Computed values

When triclinic La2Mn3Si5 (lanthanum manganese silicide) (P-1) is calculated with r2SCAN, the occupation n_3p per Si atom is 3.0 and the mean energy of the filled silicon 3p states measured from the Fermi level is -3.46 eV.